{"formula": "Ba2 Li6 Mg1", "sg": "C2/m, #12", "xc": "r2SCAN+rVV10, harmonic", "r2SCAN ratio of the top to the bottom of the first phonon gap (1 if gapless)": 1.09, "zero-point energy EZP from r2SCAN phonons [meV atom⁻¹]": 30.4, "vibrational contribution to the entropy at 298 K using the r²SCAN functional [J/(mol K)]": 328.5}
{"formula": "Ag4 Ru1 Ti3", "sg": "P4/mmm, #123", "xc": "PBEsol+DMFT", "linear specific heat coefficient γ [mJ/(mol K²)]": 27.936}
{"formula": "Ti3Rh5", "sg": "Pbam", "xc": "r²SCAN", "E above hull [meV atom⁻¹]": 0.0, "cohesive energy [eV per atom]": 5.99, "density of states at the Fermi level [per eV per atom]": 0.49, "Sommerfeld parameter γ from the bare DOS at EF [mJ/(mol K²)]": 9.28, "density [g/cc]": 9.52}
{"formula": "Ag4 Al1 Zn2", "sg": "Cmmm, #65", "xc": "r²SCAN", "E above hull [meV atom⁻¹]": 66, "cohesive energy [eV per atom]": 2.56, "density of states at the Fermi level [per eV per atom]": 0.30, "Sommerfeld parameter γ from the bare DOS at EF [mJ/(mol K²)]": 5.04, "density [g/cc]": 8.24}
{"formula": "C1 Rh1 W2", "sg": "P6_3/mmc, #194", "xc": "PBEsol+DMFT", "linear specific heat coefficient γ [mJ/(mol K²)]": 6.260}
{"formula": "1T-Nb2CS2", "sg": "P-3m1", "case": "at 1.5 GPa", "xc": "PBEsol+DMFT", "linear specific heat coefficient γ [mJ/(mol K²)]": 3.205}
{"formula": "Fe6 Ge2 P1", "sg": "P-62m, #189", "xc": "PBEsol+DMFT", "linear specific heat coefficient γ [mJ/(mol K²)]": 308.43}
{"formula": "Ba2 In1 Rh1", "sg": "Cm, #8", "xc": "r2SCAN+rVV10", "E above hull [meV atom⁻¹]": 47, "cohesive energy [eV per atom]": 3.61, "density of states at the Fermi level [per eV per atom]": 0.96, "Sommerfeld parameter γ from the bare DOS at EF [mJ/(mol K²)]": 9.04, "density [g/cc]": 5.21}
{"formula": "Bi2 Mg1 Se4", "sg": "R-3m, #166", "xc": "r2SCAN+rVV10", "vibrational entropy at 50 K [J/(mol K)]": 47.6, "vibrational entropy at 100 K [J/(mol K)]": 122.5, "vibrational entropy at 200 K [J/(mol K)]": 226.8, "vibrational entropy at 298 K [J/(mol K)]": 293.3, "vibrational entropy at 600 K [J/(mol K)]": 413.0, "vibrational entropy at 1000 K [J/(mol K)]": 501.9}
{"formula": "Ga5 La12 Sn1", "sg": "Immm, #71", "xc": "r²SCAN", "E above hull [meV atom⁻¹]": 39, "cohesive energy [eV per atom]": 4.09, "density of states at the Fermi level [per eV per atom]": 0.82, "Sommerfeld parameter γ from the bare DOS at EF [mJ/(mol K²)]": 34.7, "density [g/cc]": 6.10, "heat of formation with spin-orbit effects included [eV per atom]": -0.505}
{"formula": "Hf2NbSe3Te3", "sg": "P3m1", "case": "-2% biaxial strain in the (0001) plane", "xc": "PBEsol+DMFT", "linear specific heat coefficient γ [mJ/(mol K²)]": 11.808}
{"formula": "Ba5 In9", "sg": "Cmcm, #63", "xc": "r²SCAN", "E above hull [meV atom⁻¹]": 0.0, "cohesive energy [eV per atom]": 2.92, "density of states at the Fermi level [per eV per atom]": 0.27, "Sommerfeld parameter γ from the bare DOS at EF [mJ/(mol K²)]": 8.8, "density [g/cc]": 6.03}